Computed values

tetragonal ClCo9 (P4/nmm)
functional: DFT-PBE
magnetic moment per formula unit: 15.31 μB

orthorhombic C13H12ClCuN9S (Cmc2_1)
functional: r2SCAN+rVV10
total magnetization per formula unit: 1.00 μB

InSn4Te5 (R-3m)
functional: r2SCAN+rVV10
total magnetic moment: 0.00 μB per formula unit

TiPt2 (Immm)
functional: DFT-r2SCAN
total magnetic moment: 0.00 μB per formula unit

cubic AuLiSn (F-43m)
functional: DFT-r2SCAN
magnetic moment: 0.00 μB per formula unit

rhombohedral Co2CuNi (R3m)
functional: DFT-r2SCAN
net moment: 0.00 μB/formula unit

monoclinic Au3NaSe2 (C2/m)
functional: DFT-r2SCAN
magnetic moment per formula unit: 0.00 μB

FeAg12Cd3 (Pmm2)
functional: DFT-PBE
remark: another spin order may be lower
magnetic moment: 3.01 μB per formula unit

orthorhombic Ga2O5Sr2 (Pbam)
functional: r2SCAN+rVV10
magnetic moment per formula unit: 0.00 μB

cubic Ca3MgPd (Pm-3m)
functional: DFT-r2SCAN
total spin moment: 0.00 μB per formula unit

tetragonal InScY2 (P4/mmm)
functional: DFT-r2SCAN
total magnetization per formula unit: 1.81 μB

ZrFe3Co2 (Imm2)
functional: DFT (LDA)
net magnetic moment: 7.32 μB/formula unit

Mn2Bi3 (R-3c)
functional: HSE12
net magnetic moment: 7.63 μB/formula unit

ScRh6SiP3 (P-6)
functional: DFT-r2SCAN
net magnetic moment: 0.00 μB per formula unit

tetragonal CCo4Ni2Zn2 (P4/mmm)
functional: DFT-PBEsol
remark: another spin order may be lower
net moment per formula unit: 3.89 μB

monoclinic In2IrNa2O6 (C2/m)
functional: DFT-r2SCAN
total magnetic moment: 1.00 μB/formula unit

monoclinic NiO4Zn3 (Cm)
functional: r2SCAN+U
magnetic moment: 0.00 μB per formula unit

FeVF6 (R-3)
functional: DFT-HSE06
total spin moment: 3.00 μB per formula unit

orthorhombic IMgPZn (Pna2_1)
functional: DFT-r2SCAN
net moment per formula unit: 0.00 μB

trigonal HgTe2Zr (P-3m1)
functional: r2SCAN+rVV10
total spin moment: 0.00 μB per formula unit

rhombohedral barium zirconium borate (R-3)
functional: DFT-HSE06
total magnetic moment: 0.00 μB per formula unit

hexagonal Au4Cs (P-6m2)
functional: r2SCAN+rVV10
total spin moment: 0.00 μB/formula unit

rhombohedral Cu7Ni (R-3m)
functional: DFT-r2SCAN
remark: the magnetic order is undecided
total magnetic moment per formula unit: 0.39 μB

orthorhombic AlAsCs2S (Pbam)
functional: HSE06+D3
net magnetic moment: 0.00 μB per formula unit